DFT results

heazlewoodite-type trinickel diselenide (Ni3Se2) / DFT-r2SCAN / energy above the hull (EAH): 0.0 meV atom⁻¹ / cohesive energy E_c: 4.09 eV per atom / D(E_F): 0.43 per eV per atom / bare linear specific-heat coefficient γ_b: 5.15 mJ/(mol K²) / mass per unit volume: 7.46 g/cm^3; vs lab value: density 7.287 g/cm³ (rhombohedral, X-ray density)
Zr₂Ag₃ (P4/nmm, No. 129) / DFT-r2SCAN / energy above the hull (EAH): 15 meV atom⁻¹ / cohesive energy E_c: 4.08 eV per atom / D(E_F): 0.31 per eV per atom / bare linear specific-heat coefficient γ_b: 3.70 mJ/(mol K²) / mass per unit volume: 8.69 g/cm^3
MgCd₂STe₂ (I4̄m2, No. 119) / PET-OMAD-S (machine-learned potential) / lowest ω_opt(Γ) (< 0 if imaginary): 35.54 cm⁻¹ / average linear CTE at 300 K: 3.309 10⁻⁶/K / average Grüneisen parameter at 300 K: 0.333 / constant-pressure heat capacity (Cp) at 300 K: 142.56 J/(mol K) / entropy at 298.15 K: 249.24 J/(mol K)
CaCo₂GeP (I4mm, No. 107) / DFT-r2SCAN / energy above the hull (EAH): 0.0 meV atom⁻¹ / cohesive energy E_c: 4.40 eV per atom / D(E_F): 0.45 per eV per atom / bare linear specific-heat coefficient γ_b: 5.35 mJ/(mol K²) / mass per unit volume: 5.79 g/cm^3
VSbO5 (C2/c) / r2SCAN+U, harmonic / upper limit over lower limit of the lowest-frequency gap in the r2SCAN+U phonon spectrum (set to 1 without a gap): 1.4 / zero-point vibrational energy (ZPVE) calculated with r2SCAN+U: 77.3 meV atom⁻¹ / phonon entropy at 298 K calculated with r²SCAN+U: 128.8 J/(mol K)
Ca3Ni2Sn4 (C2/m) / DFT-r2SCAN / energy above the hull (EAH): 20 meV atom⁻¹ / cohesive energy E_c: 3.72 eV per atom / D(E_F): 0.48 per eV per atom / bare linear specific-heat coefficient γ_b: 10.26 mJ/(mol K²) / mass per unit volume: 5.52 g/cm^3 / formation energy E_f calculated with spin–orbit coupling (SOC): -0.544 eV per atom
VCrC₂ (R3̄m, No. 166) / DFT-r2SCAN / energy above the hull (EAH): 93 meV atom⁻¹ / cohesive energy E_c: 6.06 eV per atom / D(E_F): 0.31 per eV per atom / bare linear specific-heat coefficient γ_b: 2.88 mJ/(mol K²) / mass per unit volume: 5.93 g/cm^3
LaHfZn₁₇ (R3m, No. 160) / DFT-r2SCAN / energy above the hull (EAH): 40 meV atom⁻¹ / cohesive energy E_c: 2.06 eV per atom / D(E_F): 0.18 per eV per atom / bare linear specific-heat coefficient γ_b: 8.2 mJ/(mol K²) / mass per unit volume: 8.11 g/cm^3 / formation energy E_f calculated with spin–orbit coupling (SOC): -0.199 eV per atom
Ni₃FeS₄ (I4̄2m, No. 121) / PBEsol+DMFT / electronic specific heat coefficient: 22.936 mJ/(mol K²)
La₄Cu₂O (I4/mmm, No. 139) / DFT-r2SCAN / energy above the hull (EAH): 45 meV atom⁻¹ / cohesive energy E_c: 4.69 eV per atom / D(E_F): 0.88 per eV per atom / bare linear specific-heat coefficient γ_b: 14.49 mJ/(mol K²) / mass per unit volume: 6.49 g/cm^3
hexagonal tricobalt nitride (Co3N), (101̄0) biaxial strain, ε = -0.8% / PBEsol+DMFT / electronic specific heat coefficient: 40.68 mJ/(mol K²)
Mg₂Cu₃Ge₂ (C2/m, No. 12) / DFT-r2SCAN / energy above the hull (EAH): 101 meV atom⁻¹ / cohesive energy E_c: 3.35 eV per atom / D(E_F): 0.29 per eV per atom / bare linear specific-heat coefficient γ_b: 4.83 mJ/(mol K²) / mass per unit volume: 5.88 g/cm^3
Ta–Al–La–O glass (20.1 at.% Ta, 7.7 at.% Al, 4.2 at.% La and 68.1 at.% O) / r2SCAN+rVV10 (remark: a learned potential made the glass) / phonon entropy at 300 K: 2.37 k_B per atom / E_ZPE: 73.6 meV atom⁻¹
Mn₂MoN (P6̄m2, No. 187) / PBEsol+DMFT / electronic specific heat coefficient: 25.012 mJ/(mol K²)
MgRh2Si (Fm-3m) / PET-OMAD-S (machine-learned potential) / lowest ω_opt(Γ) (< 0 if imaginary): 193.1 cm⁻¹ / average linear CTE at 300 K: 10.12 10⁻⁶/K / average Grüneisen parameter at 300 K: 2.048 / constant-pressure heat capacity (Cp) at 300 K: 90.92 J/(mol K) / entropy at 298.15 K: 104.48 J/(mol K)
Li₂SnTeO₆ (Pnn2, No. 34) / DFT-r2SCAN / phonon entropy S_ph(50 K): 8 J/(mol K) / phonon entropy S_ph(100 K): 35 J/(mol K) / phonon entropy S_ph(200 K): 105 J/(mol K) / phonon entropy S_ph(298 K): 169 J/(mol K) / phonon entropy S_ph(600 K): 315 J/(mol K) / phonon entropy S_ph(1000 K): 436 J/(mol K)